{"compound": "rutile MgF2", "space_group": "P42/mnm", "system": "O on F's site", "method": "DD-RSH-CAM", "transition level above valence band (+1/0) [eV]": 4.89, "transition level below conduction band (+1/0) [eV]": 9.35, "transition level above valence band (0/-1) [eV]": 8.99, "transition level below conduction band (0/-1) [eV]": 5.25}